compound; symmetry; method; result
AlBiSe; Pnma; PET-OMat-S (machine-learned potential); volume of the conventional unit cell (12 atoms) 359.5 Å³
Gd6MoO12; R-3; r2SCAN; volume of the conventional unit cell (hexagonal axes, 57 atoms) 801.4 Å³
Li2PdIn; F-43m; PET-MAD-S 1.6 (machine-learned potential); "volume of the conventional unit cell 256.6 Å³; number of atoms in the cell 16"
LiCoSO3F3; P-1; r2SCAN+U; volume of the conventional unit cell (18 atoms) 226.8 Å³
Rb4Pa3NpS12; Im-3m; r2SCAN+rVV10; volume of the conventional unit cell (Z = 2) 1140 Å³
Ni6FeCo5; Immm; MACE-MPA-0 (machine-learned potential); volume of the conventional unit cell (24 atoms) 269.0 Å³
TlSb(AsO4)2; P-3; r2SCAN; "volume of the conventional unit cell (Z = 1) 188.6 Å³; volume per atom 15.72 Å³"
AuCl3; P21/c; HSE06+D3; volume of the conventional unit cell (16 atoms) 455.8 Å³
Sr2CrPuO6; P-1; r2SCAN+U; "volume of the conventional unit cell (Z = 1) 133.3 Å³; volume per atom 13.33 Å³"
ReSTe; F-43m; PBEsol; volume of the conventional unit cell (48 atoms) 1008 Å³
ZnBe2N2; Imm2; r2SCAN; volume of the conventional unit cell (10 atoms) 115.9 Å³
Hf2(CN2)N2; P-3m1; r2SCAN; volume of the conventional unit cell (Z = 1) 85.89 Å³
LaY2O3(OH)Se; R-3m; optB86b-vdW; "volume of the conventional unit cell (hexagonal axes) 846.2 Å³; number of formula units Z 6"
SnWMoS6; Cm; optB88-vdW; "volume of the conventional unit cell 362.4 Å³; number of atoms in the cell 18; volume per atom 20.13 Å³"
ordered CuTe0.2S0.8; R3m; r2SCAN+rVV10; "volume of the conventional unit cell (hexagonal axes) 544.2 Å³; number of atoms in the cell 30"
CoCu3; Cmmm; EAM (force field); "volume of the conventional unit cell 96.77 Å³; number of formula units Z 2"
InB6As7; R3; SCAN; volume of the conventional unit cell (hexagonal axes, Z = 3) 640.1 Å³
LiTiPtGa; P42/mmc; PBEsol; "volume of the conventional unit cell 113.6 Å³; number of atoms in the cell 8"
Sr2Zn2Al; Immm; r2SCAN; "volume of the conventional unit cell 264.7 Å³; number of atoms in the cell 10"
Mo3S3Se2Te; Cm; rVV10; "volume of the conventional unit cell 375.0 Å³; number of atoms in the cell 18"
BTe; Fmm2; rev-vdW-DF2; "volume of the conventional unit cell 339.9 Å³; number of formula units Z 8"
Pt2Au3Ag2; C2/m; EAM (force field); volume of the conventional unit cell (14 atoms) 226.0 Å³
InGaN2; P3m1; PBE; "volume of the conventional unit cell 55.63 Å³; number of formula units Z 1; volume per atom 13.91 Å³"
Zn2PbMnO6; R3; PET-OMat-S+D3(BJ) (machine-learned potential); volume of the conventional unit cell (hexagonal axes, Z = 3) 336.1 Å³
CuNbO3; P21/c; r2SCAN; volume of the conventional unit cell (Z = 4) 221.4 Å³
ScHfP2; C2/m; r2SCAN; "volume of the conventional unit cell 145.9 Å³; number of formula units Z 2"
LaTeO; Cmce; SevenNet-0 (machine-learned potential); "volume of the conventional unit cell 574.9 Å³; number of formula units Z 8"
half-Heusler LiZnAs; F-43m; PET-OMAD-S (machine-learned potential); "volume of the conventional unit cell (Z = 4) 203.2 Å³; volume per atom 16.93 Å³"
In4BAs2PSb2; Cm; LDA; volume of the conventional unit cell (20 atoms) 516.7 Å³
cubic SrCl2; -; r2SCAN; "volume of the conventional unit cell 342.0 Å³; number of atoms in the cell 12; volume per atom 28.50 Å³"
KCdSbCl6; P312; PBEsol; volume of the conventional unit cell (Z = 1) 274.9 Å³
MgMnOSe; Pm; MACE-MPA-0 (machine-learned potential); "volume of the conventional unit cell 63.49 Å³; number of atoms in the cell 4"